1. CoNiGe (space group Pnma): r²SCAN DOS at the Fermi level 0.55 per eV per atom